formula; symmetry; case; method; remark; result
CaLaCu4; Immm; -; DFT (r2SCAN); -; phonon-limited resistivity at 300 K 27 μΩ cm
K₆O(SO₄)₂; Fm3̄m; -; hybrid DFT (HSE06); -; computed band gap 3.8 eV
AuZn₅Ga₂; Cm; -; DFT (r2SCAN); -; "interband ε2 (3 eV) 14; interband ε2 (5 eV) 3.3"
BaAgAs; P6₃/mmc; Ag-on-Ba antisite defect, growth conditions giving the lowest defect formation energy; r²SCAN+rVV10 with HSE06 band edges; -; formation energy with Fermi level in mid gap 0.79 eV
Sr2CaRhO6; Fm-3m; -; r²SCAN+SOC; -; orbital moments (spins along a, O) 0.004 μB
rhombohedral yttrium oxide fluoride(0001) surface; R3̄m; terminated by F over Y, from the bulk band edges; hybrid DFT (HSE06); -; surface electron affinity 0.9 eV
LiPrSiO₄; I4̄; -; hybrid DFT (HSE06); 4f levels left out; computed band gap 6.5 eV
Na₃Mn₃CrS₈; R3̄m; -; DFT (r2SCAN); -; volume 19 Å³ per atom
Ba₂Zn₆Ga₃; P6̄2m; -; DFT (r2SCAN); -; "wavelength (dip in reflectance) 480 nm; reflectance (dip in reflectance) 46 %"
MnCo₃N; Pm3̄m; -; r²SCAN+SOC; -; "orbital moments (spins along a, Mn) 0.010 μB; orbital moments (spins along a, Co) 0.028 μB; orbital moments (spins along a, N) 0.003 μB"
Ag3AsS4; Pmn21; interstitial H; r²SCAN with HSE06 band edges; -; "transition level above valence band (+1/-1) 0.97 eV; transition level below conduction band (+1/-1) 0.60 eV"
TlTaH₂Cl₈; P1̄; -; r²SCAN+rVV10; -; "energy above hull 28 meV/atom; cohesive energy 3.40 eV/atom; density 3.70 g/cm³; formation energy with spin-orbit coupling -1.230 eV/atom"
In₃AlSb₄; I4̄2m; vacancy on the In sublattice, site at 0 0 0, multiplicity 2, Wyckoff letter a; r²SCAN+rVV10 with HSE06 band edges; -; "zero phonon line (hole capture at charge 0) 0.67 eV; relaxation energy (hole capture at charge 0) 0.31 eV; mean phonon energy (hole capture at charge 0) 10 meV; lower bound on the Huang Rhys factor (hole capture at charge 0) 32.9; classical barrier to nonradiative capture (hole capture at charge 0) 0.10 eV; emission peak if radiative (hole capture at charge 0) 0.35 eV"
SnGeO₄; P4̄2₁m; -; r²SCAN+rVV10; -; "density 6.68 g/cm³; energy above competing phases 40 meV/atom; cohesive energy 5.04 eV/atom"
CoGe₄As₂; P3̄m1; -; DFT (r2SCAN); -; formation energy 0.1 eV per atom
TmAl3(BO3)4; R32; -; DFT (r2SCAN); -; "mean on site force constant (Tm) 208 N/m; mean on site force constant (Al) 324 N/m; mean on site force constant (B) 648 N/m; mean on site force constant (O) 384 N/m"
TiO₂(100) (P4₂/mnm) on top of La₂SiO₅(010) (P2₁/c); -; -; r²SCAN+rVV10 with HSE06 band edges; -; "valence offset (film less substrate) -0.35 eV; conduction offset (film less substrate) -3.22 eV"
L21 Fe₂MnAl(1 1 1) surface; -; -; DFT (r2SCAN); -; surface energy 2.2 J/m²
Ta₃SiBi₂; P1; -; r²SCAN+rVV10; -; volume 23 Å³ per atom
palladium cobalt oxide delafossite; -; -; r²SCAN+U; -; "nearest neighbours (Co–O) 1.90 Å; nearest neighbours (Pd–O) 1.99 Å"
Rb2SeBr4I2; C2/m; -; DFT (PBEsol); -; "lowest optical phonon at the zone centre (negative if imaginary) 19.73 cm⁻¹; mean electronic relative permittivity 5.527; long-wavelength refractive index (mean over directions) 2.351"
MnPtSbO₆; C2/c; for T = 300 K; r²SCAN+U; -; "median free path (heat carriers) 44 nm; median speed (heat carriers) 2.9 km/s; median lifetime (heat carriers) 15 ps"
RbBiO₂; C2/c; for T = 300 K; DFT (r2SCAN); -; "median speed (heat carriers along the best direction) 1.6 km/s; median lifetime (heat carriers along the best direction) 15 ps"
Pd₅Pt₂Au; C2/m; -; DFT (r2SCAN); -; volume 15 Å³ per atom
C₉Cl₅N; P1̄; -; rVV10; -; lowest optical phonon at the zone centre (negative if imaginary) 24.22 cm⁻¹
Lu₂AlSn₃O₆; C2/m; -; DFT (PBEsol); -; formation energy -2.3 eV per atom
Pt₂CuAl; I4/mmm; -; DFT (LDA); -; "density of states within about 0.2 eV of the Fermi level 0.235 states/eV per atom; mean Fermi velocity 9.680 10⁵ m/s"
TbFe3(BO3)4; R32; -; r²SCAN+U; -; "bulk over shear modulus 3.05; longitudinal sound speed 7.50 km/s; transverse sound speed 3.58 km/s; mean sound speed 4.03 km/s; Debye temperature 557 K; minimum lattice thermal conductivity 1.8 W/(m K)"
chromium phosphorus tetrasulfide; P1̄; -; r²SCAN+rVV10; -; "electron density of states mass 3.3 m_e; effective density of conduction states at 300 K 1.5e+20 per cm³; distance to the next conduction band of its spin 0.29 eV; hole mass 2.2 m_e; hole density of states mass 4.6 m_e; effective density of valence states at 300 K 2.5e+20 per cm³"
Zr₂NiRuBi₂; I4̄2d; holes in the valence band; HSE06+SOC; -; "Seebeck coefficient at 600 K (doping 1e+18 per cm³) 585 μV/K; Seebeck coefficient at 600 K (doping 1e+19 per cm³) 408 μV/K; Seebeck coefficient at 600 K (doping 1e+20 per cm³) 230 μV/K; Seebeck coefficient at 600 K (doping 1e+21 per cm³) 118 μV/K"
UFeB₄; Pbam; -; r²SCAN+rVV10; -; "shear modulus 199 GPa; Young's modulus 463 GPa"
barium ditelluride; I4/mcm; I on the Te site, growth conditions giving the lowest defect formation energy; r²SCAN+rVV10 with HSE06 band edges; -; "formation energy with Fermi level at valence band top (charge +1) 1.08 eV; formation energy with Fermi level at valence band top (charge 0) 1.23 eV; formation energy with Fermi level at valence band top (charge -1) 1.80 eV"